DFT results

La2CuGa (space group P4/mmm) was studied in r2SCAN, where its reflectance (450 nm) equals 60 %, its reflectance (550 nm) equals 62 %, its reflectance (633 nm) equals 59 % and its reflectance (650 nm) equals 59 %. amorphous Ge43Se36Te21 was studied in r²SCAN+rVV10 (remark: a learned potential made the glass; this method failed its lab check; its conductivities tend to be low), where its Allen-Feldman thermal conductivity at 300 K equals 0.166 W/(m K) and its thermal diffusivity at 300 K equals 0.122 mm²/s. A missing Ca atom in Ca<sub>2</sub>(Se<sub>2</sub>O<sub>5</sub>)(SeO<sub>3</sub>) (space group P-1, #2) (2i site at (0.26, 0.54, 0.65), under the growth conditions most favorable for the defect) was studied in r²SCAN with HSE06 band edges (remark: further charges may be stable), where its formation energy with Fermi level at valence band top (charge +2) equals 2.35 eV, its formation energy with Fermi level at valence band top (charge 0) equals 3.04 eV, its formation energy with Fermi level at valence band top (charge -1) equals 4.33 eV and its formation energy with Fermi level at valence band top (charge -2) equals 6.33 eV. Within r2SCAN, LiZnGe (space group Imm2, #44) is found to have a calculated band gap of 0.0 eV. Within r²SCAN+rVV10, Sr3Mg4Ge4 (space group Immm) is found to have a volume of 24 Å³/atom. AlVF<sub>6</sub> (space group R-3, #148) was studied in HSE06, where its sizes of the largest moments within atomic spheres (V) equals 1.56 μB. Mg<sub>2</sub>MnCr<sub>3</sub>S<sub>8</sub> (space group R-3m, #166) was studied in r2SCAN, where its nearest neighbours (Cr–S) equals 2.42 Å, its nearest neighbours (Mg–S) equals 2.42 Å and its nearest neighbours (Mn–S) equals 2.46 Å. Within r²SCAN with HSE06 band edges, interstitial O in α-Sr3(PO4)2 (space group R-3m) (in the growth that favours it most) (remark: further charges may be stable) is found to have a formation energy with Fermi level in mid gap of 2.65 eV. Within r2SCAN, Mg<sub>2</sub>Au<sub>2</sub>Zn (space group P4/mbm, #127) is found to have a width of hyperbolic range of 0.00 eV and a mean interband ε2 from 800 to 2500 nm of 46. LaCu2As2O4Se2 (space group C2/m) was studied in r2SCAN, where its unscreened plasma energy of free electrons equals 1.72 eV, its least unscreened plasma energy over polarisations equals 0.09 eV, its lowest plasmon equals 0.89 eV, its width of clear window above plasmon equals 0.84 eV and its sunlight absorbed by an opaque piece equals 74 %. Within r2SCAN, Li<sub>2</sub>SrPbSb<sub>2</sub> (space group P-3m1, #164) (remark: doubtful: two programs disagree under PBEsol) is found to have an electron effective mass of 0.19 m_e. Within r²SCAN+U, HfMoO<sub>4</sub> (space group I4<sub>1</sub>/amd, #141) is found to have a gap slope with pressure of 2.7 meV/GPa, a calculated gap slope with log volume of -0.75 eV, a calculated least direct gap slope with log volume of -1.82 eV, a log moment slope with log volume of 0.33 and a hydrostatic bulk modulus of 278 GPa.